Within r²SCAN+rVV10 with HSE06 band edges, P42/nmc ZrO2(100) on top of I-43d Bi4Si3O12(110) is found to have a barrier height for holes going from ZrO2 to Bi4Si3O12 of -1.08 eV and a barrier height for electrons going from Bi4Si3O12 to ZrO2 of -0.221 eV.
Fm-3m LiF(100) on top of I4/mmm Ba2ZnN2(001) was studied in r²SCAN+rVV10 with HSE06 band edges, where its barrier height for holes going from LiF to Ba2ZnN2 equals -6.21 eV and its barrier height for electrons going from Ba2ZnN2 to LiF equals 4.45 eV.
Within HSE06, I-42d AgInSe2(110) on I-42d CuGaTe2(110) (remark: not checked against measurements) is found to have a barrier height for holes going from AgInSe2 to CuGaTe2 of -0.81 eV and a barrier height for electrons going from CuGaTe2 to AgInSe2 of -1.13 eV.
Pnma CaMnO3(010) on top of Ibam Ba2ZnBi2(010) was studied in r²SCAN+rVV10 with HSE06 band edges, where its barrier height for holes going from CaMnO3 to Ba2ZnBi2 equals -2.39 eV and its barrier height for electrons going from Ba2ZnBi2 to CaMnO3 equals -0.515 eV.
Within r²SCAN+rVV10 with HSE06 band edges, I41/amd ZrSiO4(100) on top of P42/mnm TiO2(110) is found to have a barrier height for holes going from ZrSiO4 to TiO2 of -1.59 eV and a barrier height for electrons going from TiO2 to ZrSiO4 of 1.52 eV.
P42/nmc HfO2(001) on top of I4/mmm K2HgO2(001) was studied in r²SCAN+rVV10 with HSE06 band edges, where its barrier height for holes going from HfO2 to K2HgO2 equals -4.70 eV and its barrier height for electrons going from K2HgO2 to HfO2 equals -1.68 eV.
I-42m Cu2CdGeTe4(001) on top of P21/m HfS3(001) was studied in r²SCAN+rVV10 with HSE06 band edges, where its barrier height for holes going from Cu2CdGeTe4 to HfS3 equals 1.55 eV and its barrier height for electrons going from HfS3 to Cu2CdGeTe4 equals 0.13 eV.
Within r²SCAN+rVV10 with HSE06 band edges, P63/mmc WSe2(0001) on top of P-4m2 CdZnTe2(100) [zincblende (110)] is found to have a barrier height for holes going from WSe2 to CdZnTe2 of 0.178 eV and a barrier height for electrons going from CdZnTe2 to WSe2 of 0.0643 eV.
Pnma GeSe(100) on top of P3121 Te(10-10) was studied in r²SCAN+rVV10 with HSE06 band edges, where its barrier height for holes going from GeSe to Te equals -0.29 eV and its barrier height for electrons going from Te to GeSe equals 0.63 eV.
I41/a CaWO4(001) on top of P-4m2 Si3Ge(112) [diamond structure (110)] was studied in r²SCAN+rVV10 with HSE06 band edges, where its barrier height for holes going from CaWO4 to Si3Ge equals -4.70 eV and its barrier height for electrons going from Si3Ge to CaWO4 equals 0.0597 eV.
Within r²SCAN+rVV10 with HSE06 band edges, P-4m2 InGaSb2(100) [zincblende (110)] on top of P-4m2 Ga2AsP(112) [zincblende (110)] is found to have a barrier height for holes going from InGaSb2 to Ga2AsP of 0.42 eV and a barrier height for electrons going from Ga2AsP to InGaSb2 of -1.23 eV.
Pm-3m SrTiO3(100) on I41/a SrWO4(001) was studied in r²SCAN+rVV10 with HSE06 band edges, where its barrier height for holes going from SrTiO3 to SrWO4 equals 2.04 eV and its barrier height for electrons going from SrWO4 to SrTiO3 equals -0.572 eV.